{"compound": "O8 Ta3", "space_group": "Pmma", "method": "DFT (r2SCAN)", "remark": "metallic, and in good metals electrons carry most of the heat", "B/G": 2.40, "v_l [km s⁻¹]": 6.27, "transverse wave speed c_T [km s⁻¹]": 3.24, "average elastic wave velocity v_m [km s⁻¹]": 3.63, "θ_Debye [K]": 455, "minimal lattice thermal conductivity (k_min) [W/mK]": 1.3}
{"compound": "Al5 Ba1 Cu1 Pd1", "space_group": "Imm2", "method": "DFT (r2SCAN)", "remark": "metallic, and in good metals electrons carry most of the heat", "B/G": 1.41, "v_l [km s⁻¹]": 5.57, "transverse wave speed c_T [km s⁻¹]": 3.36, "average elastic wave velocity v_m [km s⁻¹]": 3.72, "θ_Debye [K]": 413, "minimal lattice thermal conductivity (k_min) [W/mK]": 0.95}
{"compound": "Au2 Er1", "space_group": "I4/mmm", "method": "DFT (r2SCAN)", "remark": "metallic, and in good metals electrons carry most of the heat", "B/G": 2.60, "v_l [km s⁻¹]": 3.38, "transverse wave speed c_T [km s⁻¹]": 1.70, "average elastic wave velocity v_m [km s⁻¹]": 1.91, "θ_Debye [K]": 209, "minimal lattice thermal conductivity (k_min) [W/mK]": 0.51}
{"compound": "ordered Sr0.75Ca0.25Te", "space_group": "Cmmm", "method": "r2SCAN+rVV10", "B/G": 1.57, "v_l [km s⁻¹]": 3.85, "transverse wave speed c_T [km s⁻¹]": 2.26, "average elastic wave velocity v_m [km s⁻¹]": 2.50, "θ_Debye [K]": 226, "minimal lattice thermal conductivity (k_min) [W/mK]": 0.43}
{"compound": "La1 Mg6 Sr5", "space_group": "Immm", "method": "DFT (r2SCAN)", "remark": "metallic, and in good metals electrons carry most of the heat", "B/G": 1.71, "v_l [km s⁻¹]": 3.78, "transverse wave speed c_T [km s⁻¹]": 2.17, "average elastic wave velocity v_m [km s⁻¹]": 2.41, "θ_Debye [K]": 217, "minimal lattice thermal conductivity (k_min) [W/mK]": 0.41}
{"compound": "Al1 In1 O6 Zn3", "space_group": "R3m", "method": "DFT (r2SCAN)", "B/G": 3.02, "v_l [km s⁻¹]": 6.56, "transverse wave speed c_T [km s⁻¹]": 3.14, "average elastic wave velocity v_m [km s⁻¹]": 3.53, "θ_Debye [K]": 467, "minimal lattice thermal conductivity (k_min) [W/mK]": 1.4}
{"compound": "Hf2 Ir1 Mo1", "space_group": "Fm-3m", "method": "DFT (r2SCAN)", "remark": "metallic, and in good metals electrons carry most of the heat", "B/G": 2.28, "v_l [km s⁻¹]": 4.56, "transverse wave speed c_T [km s⁻¹]": 2.40, "average elastic wave velocity v_m [km s⁻¹]": 2.68, "θ_Debye [K]": 308, "minimal lattice thermal conductivity (k_min) [W/mK]": 0.77}
{"compound": "Ni4Cu2Zn", "space_group": "C2/m", "method": "DFT (r2SCAN)", "remark": "metallic, and in good metals electrons carry most of the heat", "B/G": 2.54, "v_l [km s⁻¹]": 5.59, "transverse wave speed c_T [km s⁻¹]": 2.84, "average elastic wave velocity v_m [km s⁻¹]": 3.18, "θ_Debye [K]": 426, "minimal lattice thermal conductivity (k_min) [W/mK]": 1.3}
{"compound": "CaSc4Pt5", "space_group": "P4/mmm", "method": "DFT (r2SCAN)", "remark": "metallic, and in good metals electrons carry most of the heat", "B/G": 2.76, "v_l [km s⁻¹]": 4.13, "transverse wave speed c_T [km s⁻¹]": 2.04, "average elastic wave velocity v_m [km s⁻¹]": 2.29, "θ_Debye [K]": 258, "minimal lattice thermal conductivity (k_min) [W/mK]": 0.66}
{"compound": "Cr5 Si2 V1", "space_group": "P-4m2", "method": "DFT (r2SCAN)", "remark": "metallic, and in good metals electrons carry most of the heat", "B/G": 1.09, "v_l [km s⁻¹]": 7.62, "transverse wave speed c_T [km s⁻¹]": 4.90, "average elastic wave velocity v_m [km s⁻¹]": 5.38, "θ_Debye [K]": 708, "minimal lattice thermal conductivity (k_min) [W/mK]": 1.9}
{"compound": "Au1 Ca1 Mg1", "space_group": "P-62m", "method": "DFT (r2SCAN)", "remark": "metallic, and in good metals electrons carry most of the heat", "B/G": 2.41, "v_l [km s⁻¹]": 3.69, "transverse wave speed c_T [km s⁻¹]": 1.91, "average elastic wave velocity v_m [km s⁻¹]": 2.14, "θ_Debye [K]": 222, "minimal lattice thermal conductivity (k_min) [W/mK]": 0.51}
{"compound": "Cu1 Pd1 Rh2 Sc4", "space_group": "R-3m", "method": "DFT (r2SCAN)", "remark": "metallic, and in good metals electrons carry most of the heat", "B/G": 2.90, "v_l [km s⁻¹]": 5.24, "transverse wave speed c_T [km s⁻¹]": 2.54, "average elastic wave velocity v_m [km s⁻¹]": 2.86, "θ_Debye [K]": 331, "minimal lattice thermal conductivity (k_min) [W/mK]": 0.87}
{"compound": "C22H36MnN6O12", "space_group": "P-1", "method": "r2SCAN+rVV10", "B/G": 2.22, "v_l [km s⁻¹]": 4.20, "transverse wave speed c_T [km s⁻¹]": 2.23, "average elastic wave velocity v_m [km s⁻¹]": 2.49, "θ_Debye [K]": 364, "minimal lattice thermal conductivity (k_min) [W/mK]": 1.2}
{"compound": "TiMn3Ga2C2", "space_group": "P3m1", "method": "DFT (r2SCAN)", "remark": "metallic, and in good metals electrons carry most of the heat", "B/G": 1.56, "v_l [km s⁻¹]": 6.71, "transverse wave speed c_T [km s⁻¹]": 3.94, "average elastic wave velocity v_m [km s⁻¹]": 4.37, "θ_Debye [K]": 571, "minimal lattice thermal conductivity (k_min) [W/mK]": 1.6}
{"compound": "Cr1 Te4 Ti1 V1", "space_group": "Cm", "method": "DFT (r2SCAN)", "B/G": 1.88, "v_l [km s⁻¹]": 3.75, "transverse wave speed c_T [km s⁻¹]": 2.09, "average elastic wave velocity v_m [km s⁻¹]": 2.33, "θ_Debye [K]": 236, "minimal lattice thermal conductivity (k_min) [W/mK]": 0.51}
{"compound": "2-manganese tetraphosphide", "method": "DFT (r2SCAN)", "B/G": 1.12, "v_l [km s⁻¹]": 8.74, "transverse wave speed c_T [km s⁻¹]": 5.58, "average elastic wave velocity v_m [km s⁻¹]": 6.13, "θ_Debye [K]": 749, "minimal lattice thermal conductivity (k_min) [W/mK]": 1.9}
{"compound": "Al3 Ti1 Y2", "space_group": "R-3m", "method": "DFT (r2SCAN)", "remark": "metallic, and in good metals electrons carry most of the heat", "B/G": 1.30, "v_l [km s⁻¹]": 6.41, "transverse wave speed c_T [km s⁻¹]": 3.95, "average elastic wave velocity v_m [km s⁻¹]": 4.36, "θ_Debye [K]": 471, "minimal lattice thermal conductivity (k_min) [W/mK]": 1.0}
{"compound": "green phase Lu-211", "method": "DFT (r2SCAN)", "B/G": 1.85, "v_l [km s⁻¹]": 5.23, "transverse wave speed c_T [km s⁻¹]": 2.93, "average elastic wave velocity v_m [km s⁻¹]": 3.26, "θ_Debye [K]": 411, "minimal lattice thermal conductivity (k_min) [W/mK]": 1.1}
{"compound": "Al2 Cu1 Fe1", "space_group": "P4/mmm", "method": "DFT (r2SCAN)", "remark": "metallic, and in good metals electrons carry most of the heat", "B/G": 1.46, "v_l [km s⁻¹]": 6.70, "transverse wave speed c_T [km s⁻¹]": 4.01, "average elastic wave velocity v_m [km s⁻¹]": 4.44, "θ_Debye [K]": 571, "minimal lattice thermal conductivity (k_min) [W/mK]": 1.5}
{"compound": "GaAl3O6", "space_group": "P-1", "method": "DFT (r2SCAN)", "B/G": 1.91, "v_l [km s⁻¹]": 8.90, "transverse wave speed c_T [km s⁻¹]": 4.94, "average elastic wave velocity v_m [km s⁻¹]": 5.50, "θ_Debye [K]": 771, "minimal lattice thermal conductivity (k_min) [W/mK]": 2.3}
{"compound": "Bi1 In1 Se3", "space_group": "R3m", "method": "r2SCAN+rVV10", "B/G": 2.34, "v_l [km s⁻¹]": 2.82, "transverse wave speed c_T [km s⁻¹]": 1.47, "average elastic wave velocity v_m [km s⁻¹]": 1.65, "θ_Debye [K]": 163, "minimal lattice thermal conductivity (k_min) [W/mK]": 0.35}
{"compound": "Fe8 Ru1 S8", "space_group": "Fm-3m", "method": "DFT (r2SCAN)", "B/G": 1.95, "v_l [km s⁻¹]": 5.48, "transverse wave speed c_T [km s⁻¹]": 3.02, "average elastic wave velocity v_m [km s⁻¹]": 3.37, "θ_Debye [K]": 396, "minimal lattice thermal conductivity (k_min) [W/mK]": 1.0}
{"compound": "Ca8AgSn2", "space_group": "C2/m", "method": "DFT (r2SCAN)", "remark": "metallic, and in good metals electrons carry most of the heat", "B/G": 1.77, "v_l [km s⁻¹]": 3.91, "transverse wave speed c_T [km s⁻¹]": 2.22, "average elastic wave velocity v_m [km s⁻¹]": 2.47, "θ_Debye [K]": 230, "minimal lattice thermal conductivity (k_min) [W/mK]": 0.46}
{"compound": "Sr3Ge2As4", "space_group": "P21/c", "method": "r2SCAN+rVV10", "B/G": 1.46, "v_l [km s⁻¹]": 4.41, "transverse wave speed c_T [km s⁻¹]": 2.64, "average elastic wave velocity v_m [km s⁻¹]": 2.92, "θ_Debye [K]": 289, "minimal lattice thermal conductivity (k_min) [W/mK]": 0.60}